Computed values

SnHfSi2O8 (space group Cm) by DFT (PBEsol) -> volume of the conventional unit cell (Z = 4) 484.0 Å³, volume per atom 10.08 Å³